First-principles data

When Al3NAs2 (I-4m2) is calculated with PET-OMat-S (machine-learned potential), the unit cell volume is 218.0 Å³ and the number of formula units Z is 2. We ran r2SCAN+rVV10 on ZrMo2O7 (C2/c) and found that its unit cell volume is 476.4 Å³ and its number of atoms in the cell is 40. When SnGe7 (P-43m) is calculated with DFT (r2SCAN), the unit cell volume is 194.6 Å³ and the number of atoms in the cell is 8. When β-tin silicon (I4_1/amd) is calculated with DFT (LDA), the unit cell volume (4 atoms) is 59.25 Å³.